{"compound": "TlCu2Se2", "space_group": "I4/mmm, #139", "method": "PET-MAD corrected by r2SCAN+rVV10, by thermodynamic integration", "ΔH_fus (DFT-corrected potential) [kJ/mol]": 60.5, "volume change on melting (DFT-corrected potential) [%]": 5.7, "Tm [K]": 860}